Calculations on Fe3GaF12 (R-3c) with PBEsol yield a unit cell volume (hexagonal axes) of 1230 Å³ and a number of atoms in the cell of 96. With r2SCAN, we obtain for BaYZr₃Os₂SnS (P4/nmm) a unit-cell volume (Z = 2) of 436.3 Å³. Calculations on TlCl (Pm-3m) with r2SCAN yield a volume of the conventional unit cell (2 atoms) of 56.56 Å³. Calculations on CaCdAsCl (R3̄m) with LDA+U yield a cell volume (hexagonal axes) of 553.0 Å³, a number of atoms in the cell of 24 and a volume per atom of 23.04 Å³. Calculations on Ti₂AlB (P6₃/mmc) with PBEsol yield a unit cell volume of 117.8 Å³ and a number of formula units Z of 2. Calculations on bromellite (BeO) with r2SCAN+rVV10 yield a cell volume V of 27.28 Å³, a number of atoms in the cell of 4 and a volume per atom of 6.820 Å³. Calculations on Ba₂H₃NSe₆ (P6̄2m) with PBE+D3 yield a volume of the conventional unit cell (Z = 1) of 289.4 Å³. With r2SCAN+D3(BJ), we obtain for BaCaSr₄In₂O₂ (I4/mmm) a unit cell volume (20 atoms) of 550.1 Å³. Calculations on HgMn(SCN)4 (I-4) with r2SCAN yield a volume of the unit cell of 569.2 Å³, a number of formula units Z of 2 and a volume per atom of 20.33 Å³. Calculations on MgGa₂HfO₆ (R3) with r2SCAN+D3(BJ) yield a cell volume V (hexagonal axes, 30 atoms) of 311.8 Å³. Calculations on Sc₃Pd₂PtGa₃ (P6̄2m) with r2SCAN yield a volume of the conventional unit cell of 155.2 Å³ and a number of atoms in the cell of 9. Calculations on TlPN₂ (Fd3̄m) with r2SCAN yield a volume of the conventional unit cell (Z = 8) of 419.3 Å³. Calculations on MoP₂ (Cmc2₁) with r2SCAN+rVV10 yield a unit cell volume of 175.9 Å³, a number of formula units Z of 4 and a volume per atom of 14.66 Å³. Calculations on LaYTa₂O₈ (C2) with PBEsol yield a volume of the unit cell of 307.2 Å³, a number of atoms in the cell of 24 and a volume per atom of 12.80 Å³. Calculations on Hf2ZrC3 (P2/m) with MACE-MPA-0 (machine-learned potential) yield a unit cell volume (Z = 2) of 153.5 Å³. Calculations on Cu₂Mn₃Se₄ (Pna2₁) with r2SCAN yield a unit-cell volume (36 atoms) of 731.2 Å³. Calculations on Ti₆Zn₂C (Fm3̄m) with PBEsol yield a unit cell volume (36 atoms) of 530.3 Å³. Calculations on M-YTaO4 (C2/c) with PET-OMAD-S (machine-learned potential) yield a unit cell volume (24 atoms) of 289.8 Å³. With r2SCAN, we obtain for PtSn3S8 (R-3m) a cell volume (hexagonal axes, Z = 3) of 827.5 Å³. Calculations on BaNi₂SiO₆ (C2/m) with r2SCAN+U yield a unit-cell volume of 979.2 Å³, a number of atoms in the cell of 80 and a volume per atom of 12.24 Å³. With r2SCAN+rVV10, we obtain for CsAg₂Br₂Cl (Cmcm) a unit-cell volume of 750.7 Å³ and a number of formula units Z of 4. With PBEsol, we obtain for CaFeOSe (P21) a conventional cell volume (Z = 2) of 143.7 Å³. With r2SCAN+rVV10, we obtain for Cs2Ce2CdS6 (C2/m) a volume of the unit cell (22 atoms) of 686.4 Å³. Calculations on Hf₂ZrNi₄Sb₄ (I4̄2m) with r2SCAN yield a unit-cell volume of 437.6 Å³, a number of atoms in the cell of 22 and a volume per atom of 19.89 Å³. Calculations on Li₃SO₄F (P4̄3m) with SevenNet-l3i5 (machine-learned potential) yield a volume of the conventional unit cell of 92.88 Å³, a number of formula units Z of 1 and a volume per atom of 10.32 Å³. With GFN1-xTB (tight binding), we obtain for B₂NAs (P6̄m2) (remark: doubtful: it relaxed to a cell whose proportions differ from the given one's by over 8%) a unit cell volume (4 atoms) of 49.26 Å³. With r2SCAN+rVV10, we obtain for BaCaAs2 (P-6m2) a unit cell volume of 124.4 Å³ and a number of formula units Z of 1. Calculations on SrCoCuZn (R3m) with r2SCAN yield a conventional cell volume (hexagonal axes, Z = 3) of 249.3 Å³ and a volume per atom of 20.78 Å³. With GFN1-xTB (tight binding), we obtain for Ga3AlNAs3 (Pmm2) a cell volume V (8 atoms) of 160.9 Å³ and a volume per atom of 20.11 Å³. Calculations on CaAl₂Si₂ (P3̄m1) with PET-OMAD-S (machine-learned potential) yield a conventional cell volume (Z = 1) of 103.1 Å³. Calculations on VRh₂Ir (Cmcm) with r2SCAN yield a volume of the unit cell of 216.5 Å³ and a number of atoms in the cell of 16. Calculations on VCo₅ (Cmmm) with r2SCAN (remark: doubtful) yield a volume of the conventional unit cell of 132.5 Å³, a number of formula units Z of 2 and a volume per atom of 11.04 Å³.